Cd2Zn2TeSe3 in C2, #5 / AMSET without the carriers' screening of phonons (r²SCAN's bands fitted to HSE06's, with spin-orbit coupling) / relative contribution of polar optical phonons to hole scattering in the pure crystal at 600 K: 96 % / ratio of the maximum p-type power factor along the best axis to the worst-axis power factor at the same carrier concentration (AMSET, 600 K): 1.1 / maximum p-type power factor along the best axis at 600 K from AMSET: 10.4 μW/(cm K²) / AMSET electrical conductivity at 600 K for a hole concentration of 10¹⁹ cm⁻³: 23 S/cm / hole mobility at p = 10¹⁹ cm⁻³ and 600 K (AMSET): 14 cm²/Vs
Sr3Rh(CN)3 in P63/m / AMSET without the carriers' screening of phonons (r²SCAN's bands fitted to HSE06's, with spin-orbit coupling) / relative contribution of polar optical phonons to hole scattering in the pure crystal at 600 K: 90 % / ratio of the maximum p-type power factor along the best axis to the worst-axis power factor at the same carrier concentration (AMSET, 600 K): 2.7 / maximum p-type power factor along the best axis at 600 K from AMSET: 3.0 μW/(cm K²) / AMSET electrical conductivity at 600 K for a hole concentration of 10¹⁹ cm⁻³: 1 S/cm / hole mobility at p = 10¹⁹ cm⁻³ and 600 K (AMSET): 0.0 cm²/Vs